Computed values

Calculations on C2TaZr (space group P4/mmm, no. 123) with DFT (r2SCAN) yield an interband ε2 (0.5 eV) of 14, an interband ε2 (0.75 eV) of 11, an interband ε2 (1 eV) of 7.7, an interband ε2 (1.25 eV) of 5.5, an interband ε2 (1.5 eV) of 4.8 and an interband ε2 (2 eV) of 4.9.